When BeKF<sub>3</sub> [P2<sub>1</sub>2<sub>1</sub>2<sub>1</sub>, #19] is calculated with HSE06, the calculated bandgap is 9.40 eV. When electrons in the conduction band of PtZrSi [Pnma, #62] is calculated with r2SCAN + SOC (remark: The undoped crystal's own electrons and holes change the coefficient by 10 μV/K or more up to 10²⁰ per cm³ at 300 K, up to 10²⁰ at 600 K and up to 10²¹ at 900 K, and the second set's often at heavier doping and lower temperature too. Those values hang on the overlap, and on giving electrons and holes the same relaxation time. HSE06 gives these bands no gap), the Seebeck coefficient S at T = 900 K and doping concentration 1e+18 cm⁻³ is -19 uV/K, the Seebeck coefficient S at T = 900 K and doping concentration 1e+19 cm⁻³ is -20 uV/K, the Seebeck coefficient S at T = 900 K and doping concentration 1e+20 cm⁻³ is -27 uV/K and the Seebeck coefficient S at T = 900 K and doping concentration 1e+21 cm⁻³ is -66 uV/K. We ran rev-vdW-DF2 on NbInS<sub>3</sub> [P2<sub>1</sub>/m, #11] (biaxial ε<sub>∥</sub> = -0.5%, (100) plane) and found that its calculated bandgap is 0.00 eV. We ran r2SCAN with HSE06 band edges on a tantalum/cadmium telluride (001) Schottky junction (remark: this method failed a lab check: a barrier's change between two contacts on one III–V crystal; this method failed a lab check: a barrier's change between two nitrides or other such compounds on Si or Ge) and found that its electron injection barrier is 0.578 eV and its hole injection barrier is 0.665 eV. We ran r2SCAN on NbNaSeS [P6<sub>3</sub>mc, #186] (600 K) and found that its size of cubic forces relative to harmonic forces in per cent for classical thermal motion is 22, its % of heat-carrying phonon scattering from 4ph processes is 11 and its percentage contribution of tunneling to thermal conductivity is 3. We ran r2SCAN + SOC on p-type conduction in SnMgAg<sub>2</sub>S<sub>4</sub> [P-42m, #111] (remark: The undoped crystal's own electrons and holes change the coefficient by 10 μV/K or more up to 10¹⁹ per cm³ at 900 K, and the second set's often at heavier doping and lower temperature too. Those values hang on the gap, and on giving electrons and holes the same relaxation time. r2SCAN usually makes a gap too narrow. HSE06 gives these bands a gap of 1.58 eV) and found that its (S²σ/τ)_max at room temperature is 16 ×10¹⁰ W/(m K² s), its (S²σ/τ)_max at T = 600 K is 39 ×10¹⁰ W/(m K² s) and its (S²σ/τ)_max at T = 900 K is 52 ×10¹⁰ W/(m K² s). When NiB [P6<sub>3</sub>/mmc, #194] is calculated with LDA, the density of states within about 0.2 eV of the Fermi energy is 0.596 states/eV per atom and the mean Fermi speed is 3.619 10⁵ m/s. We ran r2SCAN on Pd<sub>2</sub>LaGe (100) [Pnma, #62] (La-terminated, with Ge beneath) and found that its workfunction is 2.66 eV. When V<sub>3</sub>SiB<sub>4</sub> (001) [Pmmm, #47] is calculated with PBEsol, the surface energy per unit area is 1.81 J m-2. When Hf<sub>3</sub>CoSe<sub>6</sub> [R-3, #148] is calculated with r2SCAN, the stiffness coefficient c<sub>15</sub> is -9.4 GPa. When ScAsO<sub>4</sub> [Cmcm, #63] is calculated with r2SCAN + SOC, the spin-orbit-induced spin splitting in the valence band is 0.00 meV, the valence-band spin-splitting coefficient α is 0.00 eV Å, the conduction-band spin splitting is 0.00 meV and the SOC-induced spin-splitting parameter α (conduction band) is 0.00 eV Å. We ran r2SCAN+rVV10 on Ta<sub>4</sub>Co<sub>3</sub>Se<sub>12</sub> [P-1, #2] and found that its modulus of rigidity is 20 GPa and its Young's modulus (Y) is 51 GPa. We ran r2SCAN on the (110) surface of CaY3Bi4 [P2/c] (11.2 Å film) (remark: doubtful) and found that its density of states within about 0.2 eV of the Fermi energy is 0.625 states/eV per atom. When C<sub>5</sub>H<sub>5</sub>CuN<sub>6</sub>O [P2<sub>1</sub>/c, #14] is calculated with r2SCAN+rVV10 shifted to the HSE06 gap, the calculated E<sub>onset</sub> − E<sub>g</sub> is 0.08 eV, the direct optical absorption onset E<sub>onset</sub> at 10 μm⁻¹ is 3.05 eV, the direct absorption coefficient at 589 nm is 3.1 per μm and the theoretical maximum power conversion efficiency of a 0.5 μm thick solar cell from direct absorption is 30.4 %. We ran r2SCAN on BaZnBe<sub>2</sub>B<sub>2</sub>O<sub>6</sub>F<sub>2</sub> [P-3, #147] (600 K) and found that its cutoff frequency for 50% of the phonon heat transport is 95 1/cm and its cutoff frequency for 90% of the phonon heat transport is 632 1/cm. We ran HSE06 on Ir<sub>2</sub>HfY [P4/mmm, #123] and found that its calculated bandgap is 0.00 eV. When a NdOs2Si2(103) slab [#139] (terminated by Os over Si) is calculated with r2SCAN, the Δz of surface Os (positive away from the slab center) is -0.16 Å. When Ag<sub>5</sub>CeBa<sub>2</sub>S<sub>6</sub> [C2/m, #12] is calculated with r2SCAN, the average QTAIM charge of Ag is 0.34 e, the average QTAIM charge of Ba is 1.49 e, the average QTAIM charge of Ce is 1.85 e and the average QTAIM charge of S is -1.09 e. When Mn8Ge [I4/mmm] is calculated with r2SCAN (remark: the magnetic order is undecided), the largest atomic magnetic moment is 3.70 Bohr magnetons, the net magnetization is 0.00 T and the modulus of the electron spin polarization P(E<sub>F</sub>) is 0.00 %. We ran r2SCAN on NaLaSn<sub>2</sub>P<sub>4</sub>S<sub>12</sub> [P1, #1] and found that its modulus of rigidity is 14 GPa and its Young's modulus (Y) is 34 GPa. When Ga<sub>3</sub>MgSr [I-4m2, #119] is calculated with r2SCAN, the modulus of rigidity is 41.1 GPa, the Young's modulus (Y) is 97.6 GPa, the Poisson ratio is 0.19, the ρ is 4.85 g/cm^3, the inverse volume compressibility is 51.9 GPa and the universal anisotropy factor A<sub>U</sub> is 0.13. When Bi<sub>4</sub>O<sub>4</sub>Se<sub>3</sub> [Cm, #8] is calculated with HSE06, the calculated minimum direct band gap is 1.60 eV and the calculated energy gap including spin-orbit interaction is 0.74 eV. When CuCaO<sub>2</sub> [Cmmm, #65] is calculated with PBEsol+U, the ν of the strongest IR band is 483 1/cm, the integrated IR intensity (strongest peak) is 672 km/mol, the sum of infrared (IR) band intensities is 2511 km/mol and the ω<sub>LO</sub>,max is 589 1/cm. We ran r2SCAN on a random solid solution of Al<sub>0.508</sub>Co<sub>0.492</sub> [Fm-3m, #225] (remark: The cell didn't keep the structure that is given, since it was strained by 26%, so its values are those of a distorted form) and found that its enthalpy of formation is -0.20 eV/atom.